STe5Zn6 [C222, No. 21] by PET-OMAD-S (machine-learned potential) -> compression modulus 52 GPa
Ba11Os4O24 [I41/a] by DFT-r2SCAN -> compression modulus 92 GPa
Cr3CN2 [Immm] by DFT-r2SCAN -> compression modulus 264 GPa
Y2HgO4 [C2/m] by DFT-r2SCAN -> compression modulus 122 GPa